First-principles data

compound	symmetry	theory	remark	energy difference ΔE with respect to the P1 phase [meV per atom]
cubic AlSe2	Pa-3, cubic	OFR2	doubtful: it includes the strain energy of another functional's geometry	107.6